DFT results

HfTi2Se6 (C2/m) was studied in r²SCAN+rVV10, where its average nearest-neighbor distance at the 6-coordinate Ti site equals 2.567 Å.